Simulation summary

RuCoNi (space group No. 107) was studied in DFT (PBEsol), where its unit cell volume (Z = 2) equals 68.16 Å³.
half-Heusler LiCaAs was studied in hybrid DFT (HSE06), where its unit cell volume (Z = 4) equals 294.0 Å³.
SiCCl2F6 (space group No. 4) was studied in r²SCAN+rVV10, where its unit cell volume equals 334.2 Å³ and its number of formula units Z equals 2.
ScCu2Al3 (space group No. 191) was studied in PET-OMAD-S (machine-learned potential), where its unit cell volume (Z = 1) equals 92.79 Å³.
Within DFT (r2SCAN), Gd16MnSi7O40 (space group No. 1) is found to have a unit cell volume of 834.6 Å³, a number of atoms in the cell of 64 and a volume per atom of 13.04 Å³.
Within DFT (PBEsol), TiWN2 (space group No. 25) is found to have a unit cell volume of 38.73 Å³, a number of formula units Z of 1 and a volume per atom of 9.684 Å³.
Within DFT (PBEsol), potassium cyanide (KCN) (space group No. 9) is found to have a unit cell volume of 268.9 Å³ and a number of formula units Z of 4.
Within r²SCAN+SOC, W2Mo2Si7Ge (space group No. 107) is found to have a unit cell volume of 326.1 Å³, a number of formula units Z of 2 and a volume per atom of 13.59 Å³.
Within HSE06+D3, Hf2Zr3Se10 (space group No. 12) is found to have a unit cell volume of 773.1 Å³, a number of formula units Z of 2 and a volume per atom of 25.77 Å³.
Within DFT (PBEsol), ScAl2N3 (space group No. 36) is found to have a unit cell volume (Z = 4) of 275.8 Å³.
KV3O5 (space group No. 1) was studied in r²SCAN+U, where its unit cell volume equals 215.6 Å³ and its number of formula units Z equals 2.
Within DFT (r2SCAN), half-Heusler MgAuSn is found to have a unit cell volume of 267.0 Å³ and a number of formula units Z of 4.